Ba$_{2}$HfZrO$_{6}$ (P4/mmm) / MACE-MPA-0 (machine-learned potential) / volume of the unit cell 151.5 Å³ / number of atoms in the cell 10
MnFeCo2 (F-43m) / DFT-r2SCAN / volume of the unit cell 186.1 Å³ / number of formula units Z 4 / volume per atom 11.63 Å³